DFT results

At the HSE06+D3 level, In3GaTeSe2S (P1, no. 1) shows a unit cell volume of 475.9 Å³ and a number of formula units Z of 2.
At the GGA-PBEsol level, HfTiGaC (P-3m1) shows a unit cell volume (Z = 2) of 117.5 Å³.
At the r²SCAN level, BaCoTeO6 (P312, no. 149) shows a volume of the conventional unit cell of 129.3 Å³ and a number of formula units Z of 1.
According to HSE, Sc4AsSb2Bi (P2/m, no. 10) has a cell volume of 195.3 Å³, a number of atoms in the cell of 8 and a volume per atom of 24.42 Å³.
At the rSCAN level, layered hexagonal aluminum nitride (P63/mmc, no. 194) shows a conventional cell volume of 38.89 Å³ and a number of formula units Z of 2.
At the r²SCAN level, Cs3Ag2YF9 (P-3m1, no. 164) shows a cell volume (15 atoms) of 280.8 Å³.
At the r²SCAN level, NaRa2IO6 (Fm-3m) shows a cell volume of 613.6 Å³, a number of atoms in the cell of 40 and a volume per atom of 15.34 Å³.
At the GGA-PBEsol level, GaAl2PAs2 (P3m1, no. 156) shows a unit-cell volume (6 atoms) of 132.0 Å³ and a volume per atom of 21.99 Å³.